- InMo₃F₁₂ (101̄1) (R3̄, No. 148): DFT (r2SCAN) (remark: may be polar) surface formation energy 0.8 J/m2
- MnHfO₃ (112̄0) (R3c, No. 161): DFT (r2SCAN) surface formation energy 1.6 J/m2
- LaNiSb (100) (F4̄3m, No. 216), half a layer of Ni termination above LaSb: DFT (r2SCAN) surface formation energy 0.8 J/m2
- MnB₄ (110) (Immm, No. 71): DFT (r2SCAN) surface formation energy 2.1 J/m2
- Ba₂NiP (112̄0) (R3m, No. 160), 6.1 Å film: PET-OMat-S (machine-learned potential) surface formation energy 0.4 J/m2
- BaCoRhGe2 (I-4m2), (001) surface, ending in half a plane of Ba over Ge: DFT (r2SCAN) surface formation energy 0.8 J/m2
- Mo₅SiB₂ (105) (I4/mcm, No. 140): DFT (r2SCAN) surface formation energy 3.1 J/m2
- B₂AsP (100) (I4̄2d, No. 122): DFT (r2SCAN) surface formation energy 1.8 J/m2
- NiCu₄Al₂ (010) (Cm, No. 8), 3.6 Å film: DFT-PBEsol surface formation energy 1.8 J/m2
- BaIr₂Si₉ (001) (C2/c, No. 15), Si termination above 2 Si: DFT (r2SCAN) surface formation energy 1.4 J/m2
- MgYPdAg (F-43m), (110) surface, 21.6 Å film: DFT-PBEsol surface formation energy 1.1 J/m2
- CaMnSn (P4/nmm), (001) surface, ending in Ca over Sn: DFT (r2SCAN) surface formation energy 0.5 J/m2
- Sc₂Mg₂Ag (103) (I4/mmm, No. 139), half a layer of Ag termination above Sc: DFT (r2SCAN) surface formation energy 1.2 J/m2
- LiAlGeS₄ (101) (I4̄, No. 82): DFT (r2SCAN) (remark: may be polar) surface formation energy 0.6 J/m2
- Bi2Te3O8(TeO3) (P21/c), (001) surface: r²SCAN+rVV10 surface formation energy 0.4 J/m2
- Sc₂PdAg (110) (P4/mmm, No. 123): DFT (r2SCAN) surface formation energy 1.2 J/m2
- Ba₃Fe₃N₅ (100) (P1̄, No. 2): DFT (r2SCAN) surface formation energy 0.5 J/m2
- SnC₂O₄ (101̄) (C2/c, No. 15): r²SCAN+rVV10 surface formation energy 0.2 J/m2
- SrS₃ (100) (Aea2, No. 41), 13.5 Å film: PET-OMat-S (machine-learned potential) surface formation energy 0.2 J/m2
- MoZn₃ (111) (Pm3̄m, No. 221), 4.4 Å film: PET-OMat-S (machine-learned potential) surface formation energy 1.5 J/m2
- CaF₂ (110) (Fm3̄m, No. 225), CaF₂ termination above CaF₂: DFT (r2SCAN) surface formation energy 0.7 J/m2 [lab value: CaF2 (Fm-3m): surface energy 0.45 J/m² (298 K)]
- TbAl₂Ge₂ (101̄1) (P3̄m1, No. 164): DFT (r2SCAN) surface formation energy 0.8 J/m2
- CrB-type YCo (001), YCo termination above YCo: DFT (r2SCAN) surface formation energy 1.4 J/m2
- alpha-MgAgSb (100): DFT (r2SCAN) (remark: may be polar) surface formation energy 0.6 J/m2
- scheelite-type AgTcO₄ (213): r²SCAN+rVV10 surface formation energy 0.5 J/m2
- ScGaAl (100) (Pnma, No. 62), 9.9 Å film: hybrid DFT (HSE06) (remark: doubtful: it includes the strain energy of another functional's geometry) surface formation energy 1.6 J/m2
- La2Pd2Pb (P4/mbm), (110) surface: DFT (r2SCAN) surface formation energy 1.0 J/m2
- LiNbO3-type LiTaO₃ (112̄0): DFT (r2SCAN) (remark: perhaps lowered by a distortion) surface formation energy 1.4 J/m2
- Hf₃Re₃N (110) (Fd3̄m, No. 227): DFT-PBEsol surface formation energy 2.9 J/m2
- TiNbO₄ (102) (P2₁2₁2, No. 18): DFT (r2SCAN) surface formation energy 1.1 J/m2
- NaCa3AlAs2Se2 (P21/c), (10-1) surface: r²SCAN+rVV10 surface formation energy 0.7 J/m2
- PbSnTe₂ (100) (P4/mmm, No. 123), half a layer of SnTe termination above PbTe: r²SCAN+rVV10 surface formation energy 0.4 J/m2